Computed values

crystal & space group & case & theory & frequency below which heat is carried (50%) [cm-1] & frequency below which heat is carried (90%) [cm-1] \\
\hline
cubic K$_{2}$LiAlF$_{6}$ & Fm$\bar{3}$m, #225 & absolute temperature 300 K & r2SCAN & 77 & 226 \\
MgSiAsP & I2$_{1}$2$_{1}$2$_{1}$, #24 & absolute temperature 300 K & r2SCAN & 53 & 136 \\